{"compound": "BiScO3", "space_group": "Pnma", "system": "electrons", "method": "HSE06 + spin-orbit coupling", "Seebeck coefficient at 300 K (doping 1e+18 per cm³) [μV/K]": -629, "Seebeck coefficient at 300 K (doping 1e+19 per cm³) [μV/K]": -433, "Seebeck coefficient at 300 K (doping 1e+20 per cm³) [μV/K]": -253, "Seebeck coefficient at 300 K (doping 1e+21 per cm³) [μV/K]": -106}
{"compound": "AcInPuO6", "space_group": "P-31c", "method": "r2SCAN+U", "field gradient Vzz (In) [×10²¹ V/m²]": 3.03, "field gradient's asymmetry (In)": 0.00, "quadrupole coupling size (In) [MHz]": 56.5, "highest NQR line (In) [MHz]": 9.41, "field gradient Vzz (Ac) [×10²¹ V/m²]": -15.5, "field gradient's asymmetry (Ac)": 0.00}
{"compound": "CdTe3", "space_group": "P-3m1", "method": "r2SCAN+rVV10", "volume [Å³ per atom]": 34}
{"compound": "kesterite Ag2ZnSnTe4", "system": "temperature: 300", "method": "Boltzmann equation in PET-MAD, on a structure that the potential relaxed and DFT didn't", "mean lattice thermal conductivity at 300 K by the Boltzmann equation in a learned potential [W/(m K)]": 1.85, "lattice thermal conductivity in its best direction at 300 K by the Boltzmann equation in a learned potential [W/(m K)]": 1.87, "lattice thermal conductivity in its worst direction at 300 K by the Boltzmann equation in a learned potential [W/(m K)]": 1.84, "ratio of the best direction's lattice thermal conductivity to the worst's at 300 K by the Boltzmann equation in a learned potential": 1.02, "mean lattice thermal conductivity with one isotope of each element at 300 K by the Boltzmann equation in a learned potential [W/(m K)]": 1.86, "mean width of the phonons, as a share of their frequency, at 300 K by the Boltzmann equation in a learned potential [%]": 3.15}